{"formula": "Pb3Si3N8", "sg": "P-6", "xc": "GGA-PBE", "unit-cell volume [Å³]": 198.4, "number of formula units Z": 1, "volume per atom [Å³]": 14.17}
{"formula": "CsCuAs", "sg": "C2/m", "xc": "r2SCAN+D3(BJ)", "cell volume V [Å³]": 364.9, "number of atoms in the cell": 12, "volume per atom [Å³]": 30.41}
{"formula": "CoCuSn2", "sg": "P-3m1", "xc": "r2SCAN+rVV10", "conventional cell volume (Z = 1) [Å³]": 69.36}
{"formula": "KTlI2", "sg": "P-3m1", "xc": "SevenNet-l3i5 (machine-learned potential)", "volume of the unit cell [Å³]": 182.6, "number of atoms in the cell": 4}
{"formula": "Au2ZnSiS2Te2", "sg": "C2", "xc": "r²SCAN", "volume of the unit cell [Å³]": 394.9, "number of formula units Z": 2}
{"formula": "Mn7In2O6", "sg": "C2/m", "xc": "r²SCAN", "unit cell volume [Å³]": 414.0, "number of atoms in the cell": 30}
{"formula": "PbZnSSe", "sg": "Pmm2", "xc": "r²SCAN", "cell volume (Z = 1) [Å³]": 113.0}
{"formula": "MnRu5Si4", "sg": "P4/mmm", "xc": "GGA-PBEsol", "remark": "not the ground state", "cell volume V (Z = 1) [Å³]": 124.5}
{"formula": "RbOH·2H2O", "sg": "P4mm", "xc": "r2SCAN+rVV10", "unit cell volume (Z = 1) [Å³]": 85.41, "volume per atom [Å³]": 9.490}
{"formula": "Ti5C4O", "sg": "R-3m", "xc": "GGA-PBEsol", "volume of the unit cell (hexagonal axes) [Å³]": 296.1, "number of atoms in the cell": 30}
{"formula": "Sc4C3", "sg": "I-43d", "xc": "SG4", "unit cell volume (28 atoms) [Å³]": 363.4}
{"formula": "TiRuO3", "sg": "R3c", "xc": "GGA-PBE", "cell volume (hexagonal axes, Z = 6) [Å³]": 311.0}
{"formula": "Ag2CrO4", "sg": "Pnma", "xc": "optB86b-vdW", "unit cell volume [Å³]": 383.9, "number of formula units Z": 4}
{"formula": "CaY4AgSiBi", "sg": "Fmmm", "xc": "GGA-PBEsol", "unit-cell volume [Å³]": 1658, "number of formula units Z": 8}
{"formula": "wurtzite aluminum antimonide", "xc": "r²SCAN", "unit-cell volume (4 atoms) [Å³]": 118.2}
{"formula": "scandium metaphosphate", "sg": "Cc", "xc": "r²SCAN", "cell volume V [Å³]": 2065, "number of formula units Z": 12, "volume per atom [Å³]": 13.24}
{"formula": "wurtz-stannite Li2CdSnS4", "xc": "r²SCAN", "cell volume [Å³]": 365.4, "number of atoms in the cell": 16, "volume per atom [Å³]": 22.84}
{"formula": "Cd7S2Se3Te2", "sg": "R3m", "xc": "GGA-PBEsol", "cell volume V (hexagonal axes, 42 atoms) [Å³]": 1206}
{"formula": "AgHf8Ti15O48", "sg": "Cm", "xc": "r²SCAN", "unit cell volume (Z = 2) [Å³]": 1660}
{"formula": "fergusonite lutetium niobate", "xc": "GGA-PBEsol", "conventional cell volume (Z = 4) [Å³]": 280.7}
{"formula": "RbCdSbCl6", "sg": "P312", "xc": "r²SCAN", "unit cell volume [Å³]": 298.0, "number of atoms in the cell": 9}
{"formula": "Ga2Sn2O3", "sg": "C2/m", "xc": "r2SCAN+rVV10", "cell volume [Å³]": 2149, "number of formula units Z": 20, "volume per atom [Å³]": 15.35}
{"formula": "Zn2Sn2AsBiSb2", "sg": "C2", "xc": "GGA-PBEsol", "conventional cell volume [Å³]": 481.4, "number of formula units Z": 2, "volume per atom [Å³]": 30.09}
{"formula": "KLiPuBr5", "sg": "C2/c", "xc": "r2SCAN+U", "unit cell volume (Z = 4) [Å³]": 1139}